Task: estimate the r2SCAN+rVV10 result for the (01-12) surface of In2Bi4S9 (space group P-3c1, #165) (outermost layer S, subsurface 2 S).
Answer: E_surf 0.41 J m⁻²

Task: estimate the r²SCAN result for the (10-11) surface of Ca3Sr6Ba2 (space group R-3m, #166) (outermost layer Sr, subsurface Ca, Ba, Sr, Sr, Sr, Ca and Sr).
Answer: E_surf 0.41 J m⁻²